* Ba3NiNb2O9 [P-3m1]: r2SCAN+U total spin moment 0.00 μB per formula unit
* YPdPo [No. 216]: r2SCAN+rVV10 total spin moment 0.00 μB/formula unit
* Nb2Mo2Se5Te3 [P3m1]: N12-SX (remark: another spin order may be lower) total spin moment 1.01 μB per formula unit
* CaInI3 [No. 63]: HSE net moment per formula unit 0.00 μB